Calculated properties

| Compound | Symmetry | Case | Method | N(E) within ~0.4 eV of EF [states/eV per atom] |
|---|---|---|---|---|
| TiAl3 | I4/mmm | V substituting for Ti (site 1 of 2), 25% V | AM05 | 0.440 |